First-principles data

r2SCAN meta-GGA run on Ti2TaW (Imma) finished: density of states at the Fermi level with spin-orbit coupling = 1.29 per eV per atom, cohesive energy Ec including the spin-orbit interaction = 6.05 eV/atom